Compound & Symmetry & System & Functional & Remark & Result \\
\hline
DyPd2Si & Pnma & - & r2SCAN & - & real part of the relative permittivity at 633 nm 2.5; ε″(633 nm) 23 \\
ThNbC2 (thorium niobium carbide) & Pnma, orthorhombic & - & PBEsol & - & logarithmic average phonon frequency ω_log 31.9 meV; London penetration depth λL in the clean limit 82 nm; superconducting coherence length in the clean limit 778 nm; twice the first moment of the Eliashberg function α²F(ω) 688 meV² \\
NaZn4AsP2 & R-3m & - & r2SCAN & - & density of states effective mass for electrons 1.4 mₑ; effective density of states at the conduction band edge at 300 K 4.2e+19 cm^-3; energy separation to the next conduction band 0.82 eV; effective hole mass 0.54 mₑ; effective hole mass for density of states calculations 1.2 mₑ; effective density of states at the valence band edge at 300 K 3.3e+19 cm^-3 \\
AgPS4 & P-1 & - & r2SCAN+rVV10 & - & E_f -0.11 eV atom⁻¹ \\
intermetallic MnPt6Sn & P4/mmm, tetragonal & - & r2SCAN & - & Mn spin moment magnitude (with SOC) 4.13 Bohr magnetons; net spin moment μS from a spin-orbit calculation 4.99 μB per formula unit \\
La2O2Te & I4/mmm & - & r2SCAN & - & calculated energy gap 2.46 eV \\
Sr3Ag2Ge4 & C2/m & - & r2SCAN & - & bulk modulus K 52 GPa \\
HfNb3C (hafnium niobium carbide) & Pnma, orthorhombic & - & r2SCAN & - & V/N 16.0 Å3/atom \\
NaCl-type SrO & - & oxygen self-interstitial & HSE06 & - & (0/2-) transition level above the valence band 3.18 eV; (0/2-) transition level below the conduction band 1.61 eV \\
Ca5Ag2N2 & C2/m & - & HSE06 & - & calculated energy gap 0.00 eV \\
Mo2V2Se7Te & Cm, monoclinic & neutral selenium vacancy defect (site 6 of 7), 24-atom cell, μi = μi(pure element) & vdW-DF2 & doubtful: it includes the strain energy of another functional's geometry & defect formation enthalpy ΔHf 1.63 eV \\
Al4RhF15 & R32 & - & r2SCAN & - & shear elastic modulus 63 GPa; elastic modulus (E) 135 GPa \\
zircon-type TmVO4 & - & p-type transport & r2SCAN+SOC & - & peak relaxation-time-normalized power factor at 300 K 13 ×10¹⁰ W/(m K² s); peak relaxation-time-normalized power factor at 600 K 36 ×10¹⁰ W/(m K² s); peak relaxation-time-normalized power factor at 900 K 51 ×10¹⁰ W/(m K² s) \\
intermetallic Ni15PtAl4 & P4/mmm, tetragonal & - & r2SCAN & - & V/N 11.2 Å3/atom \\
LuRuH4 (lutetium ruthenium hydride) & Ama2, orthorhombic & - & r2SCAN & - & ⟨q_Bader⟩(Lu) 1.92 e; ⟨q_Bader⟩(Ru) -0.18 e; ⟨q_Bader⟩(H) -0.43 e \\
P-62m TaN(11-20) on Pm-3m BaZrO3(100) & - & - & r2SCAN+rVV10 & - & shortest interfacial contact distance 1.85 angstrom \\
C10H10Cl6IN2P & C2/m, monoclinic & - & r2SCAN+D3(BJ) & - & ρ 1.999 g/cm^3; average nearest-neighbor distance ⟨dNN⟩ 1.390 angstrom; lattice constant a 13.71 angstrom; cell length b 6.760 angstrom; cell length c 9.582 angstrom; lattice angle β of the conventional cell 98.23 degrees \\
C13H11N3O3 & Pc, monoclinic & - & r2SCAN+rVV10 & - & mh* at 24° from [101] 6.8 mₑ; hole effective mass along the b axis 8.3 mₑ; mh* at 19° from [10−1] 25 mₑ \\
Sc3WO7 (scandium tungsten oxide) & C222_1, orthorhombic & - & HSE06 & - & calculated direct gap Eg^dir 1.65 eV \\
Ta2Zn3Al14Si (tantalum zinc aluminum silicide) & R-3m, rhombohedral & - & r2SCAN & - & V/N 15.6 Å3/atom \\
Ba2Hf3O8 (barium hafnium oxide) & C2/m, monoclinic & barium vacancy defect & r2SCAN with HSE06 band edges & - & zero-phonon energy for electron capture at a centre of charge -1 4.16 eV; reorganization energy for electron capture by the q = -1 defect 1.50 eV; average phonon energy for electron capture in charge state -1 49 meV; Huang–Rhys factor (lower bound) for electron capture in the -1 charge state 30.8; classical nonradiative multiphonon (NMP) barrier for electron capture in charge state -1 1.17 eV; vertical emission energy for radiative electron capture by the -1 state 2.65 eV \\
La4FeSi & P-1 & - & r2SCAN & - & closest Fe–Fe contact distance 2.29 angstrom; nearest-neighbour bond length d(La–Fe) 2.75 angstrom; nearest-neighbour bond length d(La–Si) 3.12 angstrom \\
HfSi–AlGaAs2 (001) interface & - & - & r2SCAN with HSE06 band edges & this method failed a lab check: a barrier's change between two contacts on one III–V crystal; this method failed a lab check: a barrier's change between two nitrides or other such compounds on Si or Ge & n-type barrier height 0.981 eV; p-type barrier height 0.758 eV \\
LiMnH4P4O14 & P-1, triclinic & - & r2SCAN+U+rVV10 & - & distance to the convex hull 13 meV/atom; ρ 2.76 g/cm^3 \\